Computed values

Cs3BiBr6 (cesium hexabromobismuthate(III)) in P4_2/m, tetragonal was studied in r2SCAN+rVV10, where its unit-cell volume equals 768.2 Å³ and its number of formula units Z equals 2.
Ga3AlN2P2 in Amm2 was studied in DFT-PBEsol, where its unit-cell volume equals 243.6 Å³ and its number of formula units Z equals 2.
Within DFT-r2SCAN, Sc6PtGe2Se3 in C2/m, monoclinic is found to have a unit-cell volume (Z = 2) of 498.5 Å³ and a volume per atom of 20.77 Å³.
Within DFT-r2SCAN, CrFePt2 in Pmm2, orthorhombic (remark: not the ground state) is found to have a unit-cell volume of 58.32 Å³ and a number of atoms in the cell of 4.
Within DFT-r2SCAN, BaLaFe7 in R-3m, rhombohedral is found to have a unit-cell volume (hexagonal axes, 54 atoms) of 941.8 Å³.
NaMg15Zn16HTe31 in Cm, monoclinic was studied in HSEsol, where its unit-cell volume (Z = 2) equals 3885 Å³ and its volume per atom equals 30.35 Å³.
Within PET-OMAD-S (machine-learned potential), cubic trisodium antimonide is found to have a unit-cell volume (16 atoms) of 413.7 Å³.
TiMo3N4 in Pm-3m, cubic was studied in DFT-r2SCAN, where its unit-cell volume (Z = 1) equals 80.64 Å³.
Within DFT-r2SCAN, ZrMnSb in P4/nmm is found to have a unit-cell volume of 120.1 Å³, a number of formula units Z of 2 and a volume per atom of 20.02 Å³.
Within DFT-PBEsol, CdZn4S5 in R3m is found to have a unit-cell volume (hexagonal axes) of 608.4 Å³ and a number of formula units Z of 3.
Within DFT-PBEsol, Sn6CSi3 in Cm, monoclinic is found to have a unit-cell volume (20 atoms) of 500.7 Å³.
Li2ZnSiO4 (lithium zinc orthosilicate) in C2/m, monoclinic was studied in GAM, where its unit-cell volume equals 144.1 Å³, its number of atoms in the cell equals 16 and its volume per atom equals 9.007 Å³.